Computed values

1. BPSe4 (No. 82): r²SCAN (remark: signs depend on the cell's orientation) EO coefficient r41 -4.23 pm/V, EO coefficient r63 -4.03 pm/V, EO coefficient r13 -2.55 pm/V, EO coefficient r51 -1.83 pm/V